First-principles data

C14 ZrMn2 (P63/mmc) was studied in DFT-r2SCAN (remark: other calculations of this phase find no net moment), where its magnetic moment equals 2.03 μB per formula unit.
CaSn$_{3}$S$_{4}$ (Pm) was studied in r2SCAN+rVV10, where its total spin moment per formula unit equals 0.00 μB.
Within DFT-r2SCAN, Nd2ScSi2 (P4/mbm) (remark: 4f moments left out) is found to have a net magnetic moment of 0.4 μB per formula unit.
strontium azide (I4$_{1}$/amd) was studied in DFT-r2SCAN, where its magnetic moment equals 0.00 μB/formula unit.
Within DFT-r2SCAN, A15 Ta3Au (Pm-3n) is found to have a net magnetic moment of 0.43 μB per formula unit.
Ti$_{6}$Ru$_{7}$Sb$_{3}$ (P3m1) was studied in DFT-r2SCAN, where its total magnetic moment equals 0.00 μB/formula unit.
Tm3NiSi3 (C2/m) was studied in DFT-r2SCAN (remark: 4f moments left out), where its total magnetic moment per formula unit equals 0.00 μB.
MgNi$_{2}$P (Pnma) was studied in DFT-r2SCAN, where its net magnetic moment equals 0.00 μB per formula unit.
Within DFT-r2SCAN, Sr2BN2F (Pnma) is found to have a net moment per formula unit of 0.00 μB.
SrIr2In5 (Immm) was studied in DFT-r2SCAN, where its net magnetic moment equals 0.00 μB per formula unit.
Within HSEsol, CdZnTe$_{2}$ (P$\bar{4}$m2) is found to have a magnetic moment per formula unit of 0.00 μB.
Cd$_{2}$SI$_{2}$ (R$\bar{3}$m) was studied in r2SCAN+rVV10, where its magnetic moment equals 0.00 μB per formula unit.
LiMnVO4 (Cmcm) was studied in DFT (LDA) (remark: not the ground state), where its total magnetic moment per formula unit equals 4.99 μB.
Within r2SCAN+rVV10, Zn$_{2}$AsI (I$\bar{4}$2d) is found to have a magnetic moment per formula unit of 0.00 μB.
Within DFT-PBEsol, Mn$_{3}$SnC (Pm$\bar{3}$m) (remark: other calculations of this phase find no net moment) is found to have a magnetic moment of 3.02 μB per formula unit.
HgCd2PuO6 (P1) was studied in r2SCAN+U, where its total spin moment equals 2.0 μB per formula unit.
Pt$_{2}$MnSe$_{3}$ (P$\bar{3}$m1) was studied in DFT (LDA) (remark: another spin order may be lower), where its total magnetic moment equals 4.39 μB/formula unit.
Within r2SCAN+U, Gd$_{2}$MgMnO$_{6}$ (R$\bar{3}$) is found to have a net moment per formula unit of 0.00 μB.
IrSn$_{2}$ (Fm$\bar{3}$m) was studied in SCAN, where its magnetic moment equals 0.00 μB/formula unit.
Within SOGGA, Ti$_{2}$V$_{4}$Co$_{5}$Ir (Imm2) (remark: another spin order may be lower) is found to have a net moment of 9.07 μB per formula unit.
ZrSeS$_{2}$ (Pnma) was studied in DFT-r2SCAN, where its magnetic moment equals 0.00 μB/formula unit.
BaBi$_{2}$Sb (P4/mmm) was studied in r2SCAN+rVV10, where its total magnetic moment per formula unit equals 0.00 μB.
La$_{4}$C$_{3}$ (I$\bar{4}$3d) was studied in DFT-r2SCAN, where its magnetic moment equals 0.00 μB per formula unit.
Within DFT-r2SCAN, BiGaTe$_{2}$ (R3m) is found to have a total magnetic moment of 0.00 μB/formula unit.
Within HSE12s, Fe$_{4}$O$_{5}$ (Cmcm) (remark: not the ground state) is found to have a magnetic moment of 18.0 μB per formula unit.
dicalcium aluminate (Ima2) was studied in DFT-r2SCAN, where its net magnetic moment per formula unit equals 0.00 μB.
(H$_{3}$O)MgF$_{3}$·6H$_{2}$O (P31c) was studied in r2SCAN+D3, where its total spin moment per formula unit equals 0.00 μB.
Eu$_{3}$IrC$_{4}$ (C2/m) was studied in r2SCAN+rVV10 (remark: the magnetic order is undecided), where its net moment per formula unit equals 21.21 μB.
ZnIn$_{2}$F$_{6}$ (Pnma) was studied in HSEsol, where its total magnetic moment equals 0.00 μB per formula unit.
Within DFT-r2SCAN, Bi14MoO24 (P1) is found to have a total spin moment per formula unit of 0.00 μB.
Within DFT-r2SCAN, TiWN$_{2}$ (P6$_{3}$/mmc) is found to have a total magnetic moment of 0.00 μB per formula unit.
AuVMoC$_{2}$ (Pnnm) was studied in DFT-PBE, where its magnetic moment equals 0.09 μB per formula unit.